compound & symmetry & method & result \\
\hline
ThCr2Si2-type BaRh2As2 & I4/mmm & PBEsol & unit cell volume 206.7 Å³; number of atoms in the cell 10 \\
NbSiC2 & P63mc & SCAN & unit cell volume 97.90 Å³; number of formula units Z 2 \\
Fe$_{4}$Co & C2/m & PBEsol & volume of the unit cell (10 atoms) 109.7 Å³ \\
cubic SrCl$_{2}$ & - & r2SCAN+rVV10 & unit-cell volume 335.6 Å³; number of formula units Z 4 \\
Ta$_{2}$AsP & Pc & PBEsol & volume of the unit cell (8 atoms) 130.1 Å³ \\
BaSr3F4Cl4 & I4mm & PBE & conventional cell volume 513.0 Å³; number of atoms in the cell 24 \\
BaCu$_{2}$Ga & R$\bar{3}$m & PBEsol & unit-cell volume (hexagonal axes, 12 atoms) 261.4 Å³ \\
antiperovskite Y$_{3}$TlC & - & r2SCAN & cell volume (5 atoms) 118.4 Å³ \\
YVB4 & P6/mmm & PET-OMAD-S (machine-learned potential) & conventional cell volume (Z = 1) 57.00 Å³; volume per atom 9.500 Å³ \\
WAs$_{2}$Te$_{2}$ & P3m1 & r2SCAN+rVV10 & unit-cell volume 135.9 Å³; number of atoms in the cell 5; volume per atom 27.18 Å³ \\
Ba$_{2}$InN & Cmcm & r2SCAN+rVV10 & unit cell volume (Z = 4) 471.8 Å³ \\
GeNbS$_{2}$ & P6$_{3}$/mmc & PBE & unit cell volume (Z = 2) 158.2 Å³ \\
In$_{3}$GaAlAs$_{2}$Sb$_{3}$ & Cm & r2SCAN & volume of the conventional unit cell 596.7 Å³; number of formula units Z 2 \\
Ga$_{2}$ZrCl$_{6}$ & R$\bar{3}$ & rVV10 & volume of the conventional unit cell (hexagonal axes) 726.6 Å³; number of formula units Z 3 \\
Li$_{2}$Co$_{3}$NbO$_{8}$ & R$\bar{3}$m & vdW-DF-cx & unit cell volume (hexagonal axes, Z = 3) 405.8 Å³; volume per atom 9.663 Å³ \\
CsGeS$_{3}$ & P$\bar{1}$ & PBEsol & conventional cell volume 286.4 Å³; number of formula units Z 2 \\